First-principles data

Within r²SCAN, monoclinic NaTaS₆ (Cc) is found to have an average Bader volume per Na atom of 10.1 Å3, an average Bader volume per Ta atom of 11.5 Å3 and an average Bader volume per S atom of 25.1 Å3.
Ge on P's site in IrPTe (Pbca) (in the growth that favours it most) was studied in r2SCAN with HSE06 band edges, where its midgap formation energy equals 0.44 eV.
monoclinic Mg₂Pd₃Au₂ (C2/m) was studied in r²SCAN, where its electronic density of states N(E_F) with SO coupling equals 0.35 per eV per atom.
Within r2SCAN+rVV10, the Mn₂Au (001) (I4/mmm)/WSe₂ (0001) (P6₃/mmc) interface (remark: this method failed a lab check: work of separation) is found to have a work per unit area to separate the interface into two free surfaces of 0.74 J/m^2.
LaWF6 (Fm-3m) (on the lattice of ScWF6) was studied in GGA-PBEsol (remark: without LO-TO splitting), where its maximum zone-center phonon frequency (no LO-TO splitting) equals 820 1/cm.
orthorhombic Ca₂Pt₃Sn₅ (Cmc2₁) was studied in r²SCAN, where its density of electronic states at ε_F equals 0.25 per eV per atom.
Within r2SCAN+rVV10, CuAlTe2 (I-42d) (at 300 K) is found to have a median heat-carrier MFP of 200 nm, a median v_g of heat-carrying phonons of 2.1 km s⁻¹ and a median phonon lifetime (heat-carrying modes) of 86 ps.
Holes in the valence band of tetragonal ordered BeSn₀.₅Si₀.₅P₂ (I4̄) was studied in HSE06+SOC, where its Seebeck coefficient S at T = 300 K and doping concentration 1e+18 cm⁻³ equals 446 μV K⁻¹, its Seebeck coefficient S at T = 300 K and doping concentration 1e+19 cm⁻³ equals 261 μV K⁻¹, its Seebeck coefficient S at T = 300 K and doping concentration 1e+20 cm⁻³ equals 114 μV K⁻¹ and its Seebeck coefficient S at T = 300 K and doping concentration 1e+21 cm⁻³ equals 43 μV K⁻¹.